{"formula": "amorphous B0.8Mg0.2O1.4 gate dielectric on GaN", "xc": "r2SCAN with hybrid band edges", "remark": "a learned potential made the glass", "ΔEv (barrier for holes from GaN into B0.8Mg0.2O1.4) [eV]": 1.617}
{"formula": "bixbyite diindium trioxide", "case": "Al substitutional on In (AlIn), on the 8a site, fractional coordinates 0, 0, 0", "xc": "r2SCAN with HSE06 band edges", "ZPL position for electron capture by a center of charge +1 [eV]": 2.05, "dFC (electron capture, initial charge state +1) [eV]": 0.80, "average phonon energy for electron capture in charge state +1 [meV]": 51, "lower bound to the Huang-Rhys S factor for electron capture at a centre in charge state +1": 15.6, "classical activation energy for non-radiative electron capture by a centre of charge +1 [eV]": 0.48, "vertical emission energy for radiative electron capture by the +1 state [eV]": 1.25}
{"formula": "RbAgH2Br4", "sg": "I222", "xc": "r2SCAN+rVV10", "electron effective mass m* [m_0]": 0.38}
{"formula": "TeO2", "sg": "Ima2", "xc": "hybrid DFT (HSE06)", "static dielectric constant": 16.1, "expt.": "TeO2 (P41212): static permittivity = 23.44 (single crystal)"}
{"formula": "trigonal Ta2C(0001) contact on InSe(0001) [P63/mmc]", "xc": "r2SCAN+rVV10 with HSE06 band edges", "remark": "this method failed a lab check: a barrier's change between two metals on one substrate", "n-type Schottky barrier [eV]": 0.55, "p-type Schottky barrier [eV]": 0.57}
{"formula": "Ba2CaSn6", "sg": "P-3m1", "xc": "DFT (r2SCAN)", "average atomic basin volume of barium from Bader analysis [Å³]": 30.0, "average atomic basin volume of calcium from Bader analysis [Å³]": 16.0, "average atomic basin volume of tin from Bader analysis [Å³]": 35.7}
{"formula": "Y0.738La0.262OF", "sg": "P4/nmm", "case": "random alloy", "xc": "DFT (r2SCAN)", "formation enthalpy [eV/atom]": -4.17}
{"formula": "AlSe3Si2Zr3", "sg": "P-4m2", "xc": "DFT (r2SCAN)", "formation enthalpy [eV/atom]": -1.15}